At the PET-OMat-S (machine-learned potential) level, the Co-Ag-Sn compound Co3Ag2Sn in C2/m shows a conventional cell volume (12 atoms) of 183.0 Å³ and a volume per atom of 15.25 Å³.